DFT results

crystal & space group & case & method & aggregate shear-wave velocity V$_S$ [km s⁻¹] & elastic Debye temperature θ$_D$ [K] \\
\hline
GaSrGeH & #156 & (0001) plane strained biaxially by +1% & DFT-PBEsol & 2.846 & 350.8 \\
ZrSc3N4 & Pm-3m & - & DFT-PBEsol & 5.848 & 855.9 \\
TaHfC$_2$ & #123 & - & DFT-PBEsol & 3.955 & 576.3 \\
Cs$_3$BrCl$_2$ & #164 & - & DFT-PBEsol & 1.515 & 152.8 \\
RbCs$_3$Cl$_4$ & #221 & - & DFT-PBEsol & 1.468 & 143.0 \\
Pb$_3$HgF$_8$ & #221 & - & PET-OMAD-S (machine-learned potential) & 1.430 & 190.3 \\
SrCaO2 & P4/mmm & - & PET-OMAD-S (machine-learned potential) & 3.854 & 512.0 \\
GaInN$_2$ & #115 & (110) plane strained biaxially by +2% & DFT-PBEsol & 3.335 & 464.8 \\
SnSiO$_4$ & #109 & - & DFT-PBEsol & 4.043 & 623.9 \\
Li4ZnCd3As4 & P-43m & - & PET-OMAD-S (machine-learned potential) & 2.505 & 308.0 \\
Cd$_3$MgO$_4$ & #221 & - & DFT-PBEsol & 2.856 & 412.0 \\
Nb$_2$LiNaO$_6$ & #146 & - & DFT-PBEsol & 2.996 & 436.5 \\
GaBPSb & #156 & - & DFT-PBEsol & 3.578 & 441.8 \\
ZrSi$_2$GeO$_8$ & #2 & - & DFT-PBEsol & 5.184 & 814.7 \\